Calculated properties

## Sr$_3$Pt$_2$P$_3$ [Cmcm, #63]
DFT (r2SCAN) results
mean Bader basin volume V$_{Bader}$ of Sr: 18.5 Å3
mean Bader basin volume V$_{Bader}$ of Pt: 26.0 Å3
mean Bader basin volume V$_{Bader}$ of P: 24.7 Å3

## HfTiO$_4$ [Cmmm, #65]
DFT (r2SCAN) results
Debye temperature from elastic constants: 598.2 K